DFT results

## Cm [P63/mmc]
DFT-r2SCAN results
K0: 35 GPa

## AlRuVTa [F-43m]
DFT-r2SCAN results
bare plasma frequency ωpl: 0.42 eV
√⟨v_F²⟩: 1.80 ×10⁵ m/s
ρ·λ: 532 ×10⁻¹⁶ Ω m²
degree of spin polarization of the current: 2 %

## ordered Y2ZnGa0.5Al0.5 [R-3m]
DFT-r2SCAN results
nearest-neighbour bond length d(Y–Zn): 3.05 angstrom
nearest-neighbour bond length d(Y–Ga): 3.06 angstrom
nearest-neighbour bond length d(Y–Al): 3.11 angstrom

## YCo3O6 [C2/m], electrons
r2SCAN+U with spin–orbit coupling results
thermoelectric power (TEP) at 900 K with doping of 1e+18 per cubic centimetre: -842 uV/K
thermoelectric power (TEP) at 900 K with doping of 1e+19 per cubic centimetre: -643 uV/K
thermoelectric power (TEP) at 900 K with doping of 1e+20 per cubic centimetre: -445 uV/K
thermoelectric power (TEP) at 900 K with doping of 1e+21 per cubic centimetre: -251 uV/K

## Y11La [P6/mmm]
DFT-r2SCAN results
ρλ product along the least favorable axis: 44.5 ×10⁻¹⁶ Ω m²

## C10H16CoO10 [P-1]
r2SCAN+U+rVV10 results
frequency of the highest phonon mode: 3598 cm-1
highest Γ-point LO phonon wavenumber: 3597 cm-1
average phonon frequency: 1099 cm-1
first-moment Debye temperature: 2109 K
maximum phonon gap width Δω_max: 1323 cm-1
phonon zero-point energy EZP: 204.4 meV per atom

## SnAgLa3S7 [P63]
DFT-r2SCAN results
remark: signs depend on the cell's orientation
piezoelectric stress constant (e14): -0.07 C/m²
piezoelectric stress constant (e15): -0.13 C/m²
piezoelectric stress constant (e31): -0.34 C/m²
piezoelectric stress constant (e33): 1.13 C/m²

## Sc3In3ZrSe8 [R-3m]
r2SCAN+rVV10 results
EFG tensor eigenvalue Vzz for Sc: -0.50 ×10²¹ V/m²
EFG asymmetry parameter η at the Sc site: 0.90
size of the Sc NMR quadrupolar coupling CQ: 2.64 MHz
highest pure quadrupole resonance frequency of scandium: 0.517 MHz
EFG tensor eigenvalue Vzz for In: -2.98 ×10²¹ V/m²

## VLiO3 [R3c]
DFT-r2SCAN results
density: 3.73 g cm⁻³
E_hull (compound itself excluded from the hull): 26 meV per atom
cohesive energy: 5.46 eV per atom
experimental value: VLiO3 (monoclinic, C2/c): density = 3.0005 g/cm³

## RbBiS4C4N4 [P21212]
DFT-r2SCAN results
K0: 12 GPa

## Fe7Ni2 [P-3m1]
DFT-r2SCAN results
K0: 186 GPa

## Rh6SrGe3Si [P-6m2]
DFT-r2SCAN results
Fermi-level density of states: 0.39 per eV per atom

## SnAu2Sb2 [R-3m]
PET-OMat-S (machine-learned potential) results
elastic tensor component C11: 103.2 GPa
elastic tensor component C12: 51.31 GPa
elastic tensor component C13: 66.51 GPa
elastic tensor component C33: 70.21 GPa
elastic tensor component C44: 20.25 GPa

## YbBr2 [Pbcn]
r2SCAN+rVV10 results
frequency of the highest phonon mode: 173 cm-1
highest Γ-point LO phonon wavenumber: 173 cm-1
average phonon frequency: 93 cm-1
first-moment Debye temperature: 178 K
maximum phonon gap width Δω_max: 0 cm-1
phonon zero-point energy EZP: 17.2 meV per atom

## AlIr4Mg3 [P4/mmm]
DFT-r2SCAN results
DOS at the Fermi level (SOC included): 0.53 per eV per atom
SOC-corrected cohesive energy: 4.79 eV per atom

## In2GaAs3 [I-4m2]
HSE06 with spin–orbit coupling results
electrical conductivity per relaxation time σ/τ of the undoped material at 600 K: 0.021 ×10¹⁸ per Ω m s
electrical conductivity per relaxation time σ/τ of the undoped material at 900 K: 0.19 ×10¹⁸ per Ω m s

## Fe2CoSb3 [P63/mmc]
DFT-r2SCAN results
net magnetization: 0.00 μB/atom

## ordered YSn0.5Si0.5 [P21/m]
DFT-r2SCAN results
bare plasma frequency ωpl: 3.47 eV
√⟨v_F²⟩: 4.95 ×10⁵ m/s
ρ·λ: 20.9 ×10⁻¹⁶ Ω m²
minimum plasma energy ħω_p: 1.62 eV
maximum Drude plasma frequency: 5.20 eV
resistivity × MFP along the best axis: 9.22 ×10⁻¹⁶ Ω m²

## AlAgBa2 [P21/m]
DFT-r2SCAN results
hyperbolic bandwidth: 0.00 eV
average interband contribution to Im(ε) in the 800–2500 nm range: 28

## C2Cl6Zn [P21/c], at 2 GPa
HSE06+D3 results
atomic volume: 22.3 Å^3/atom

## RbMgPuBr6 [P-31c]
r2SCAN+rVV10 results
ΔE to next VB (same spin): 0.00 eV
splitting between the highest spin-up and highest spin-down valence states: 1.83 eV

## CdLiPTe4 [I-4], -2.4% uniaxial deformation along [110]
DFT-HSE06 results
remark: without LO-TO splitting
highest Γ-point phonon frequency: 375 cm-1

## TiFeBi2O6 [C2/c]
r2SCAN+U results
magnitude of the Fe spin magnetic moment with spin-orbit coupling: 3.45 Bohr magnetons

## AgMg2B2 [R-3m]
r2SCAN+rVV10 results
atomic volume: 13.1 Å^3/atom

## amorphous germanium-selenium (43 at.% Ge and 57 at.% Se)
r2SCAN+rVV10 results
remark: a learned potential made the glass
density: 4.590 g cm⁻³
Young's modulus (Y): 24.679 GPa
mean coordination: 2.837
average distance between bonded atoms: 2.448 angstrom
energy of formation: -0.162 eV per atom

## Nb5Pt3 [Cmmm]
DFT-r2SCAN results
formation energy per atom: -0.51 eV per atom

## HfS2(0001) [P-3m1] on SnS2(0001) [P-3m1], lattice match 2
r2SCAN+rVV10 results
interface separation energy: 0.233 J m-2
shortest distance across the interface: 3.38 angstrom
interface dipole: 0.0407 eV

## PtPdB [P2/m], ε_biax = +1.5% in the (001) plane
DFT-r2SCAN results
atomic volume: 13.0 Å^3/atom

## TcCs2F6 [P-3m1], neutral F vacancy, 27-atom cell, μi = μi(pure element)
DFT-r2SCAN results
formation energy: 4.60 eV

## Ir2TiSi [Cmcm]
DFT-r2SCAN results
bare plasma frequency ωpl: 2.94 eV
√⟨v_F²⟩: 3.77 ×10⁵ m/s
ρ·λ: 22.4 ×10⁻¹⁶ Ω m²
minimum plasma energy ħω_p: 1.24 eV
maximum Drude plasma frequency: 4.60 eV
resistivity × MFP along the best axis: 9.33 ×10⁻¹⁶ Ω m²

## GaZnCuSe3 [Cm], Al dopant on a Zn site, under the most favorable growth conditions for the defect
r2SCAN with HSE06 band edges results
defect formation energy with EF halfway between the VBM and CBM: 0.36 eV

## MgLa3Ba3Te8 [R-3m]
r2SCAN+rVV10 results
EFG tensor eigenvalue Vzz for Ba: -4.03 ×10²¹ V/m²
EFG asymmetry parameter η at the Ba site: 0.27
size of the Ba NMR quadrupolar coupling CQ: 23.0 MHz
highest pure quadrupole resonance frequency of barium: 11.6 MHz
EFG tensor eigenvalue Vzz for La: -3.26 ×10²¹ V/m²
EFG asymmetry parameter η at the La site: 0.91